Simulation summary

PBEsol run on CaPbP2O8 (space group C2/c) finished: unit-cell volume (48 atoms) = 636.9 Å³
MACE-MPA-0 (machine-learned potential) run on ZrNbF6 (space group Fm-3m) finished: unit-cell volume = 614.2 Å³, number of formula units Z = 4, volume per atom = 19.20 Å³
HISS run on Ga2BP3 (space group Imm2) finished: unit cell volume (12 atoms) = 201.7 Å³
PET-OMAD-S (machine-learned potential) run on LiAgIn2Sn2Se8 (space group Imm2) finished: cell volume V = 706.3 Å³, number of formula units Z = 2